Calculated properties

We ran r²SCAN on inverse perovskite Sr₃SbN and found that its cell volume V is 139.3 Å³ and its number of atoms in the cell is 5. When BeCN2 (I-42d) is calculated with rMS-RPBEl, the cell volume V (32 atoms) is 315.6 Å³ and the volume per atom is 9.862 Å³. When π-GeS is calculated with r²SCAN+rVV10, the volume of the conventional unit cell (Z = 32) is 1360 Å³ and the volume per atom is 21.25 Å³. When Rb₃ReH₆ (Fm-3m) is calculated with SCAN+rVV10, the cell volume V (Z = 4) is 679.2 Å³ and the volume per atom is 16.98 Å³. When trirutile V₂WO₆ is calculated with r²SCAN, the cell volume (18 atoms) is 189.4 Å³ and the volume per atom is 10.52 Å³. We ran GFN1-xTB (tight binding) on CuPt-ordered Ga₂PAs and found that its volume of the unit cell (hexagonal axes) is 278.0 Å³ and its number of formula units Z is 3. When HfNiAs2 (R-3m) is calculated with r²SCAN+rVV10, the unit cell volume (hexagonal axes) is 600.5 Å³ and the number of formula units Z is 9. We ran GGA-PBE on Ru₄CuGa₃ (Im-3m) and found that its volume of the unit cell (Z = 2) is 218.2 Å³. We ran PBE+D3 on CdZn2Se3 (P3m1) and found that its conventional cell volume (Z = 1) is 148.5 Å³. We ran HSE06 on ScYTa2O8 (P2) and found that its volume of the unit cell (12 atoms) is 146.2 Å³. We ran PET-MAD-S 1.6 (machine-learned potential) on Rb₂ClBr (P4/mmm) and found that its unit cell volume is 132.0 Å³ and its number of formula units Z is 1. We ran MACE-MPA-0 (machine-learned potential) on Ti (Fm-3m) and found that its unit cell volume (4 atoms) is 69.56 Å³.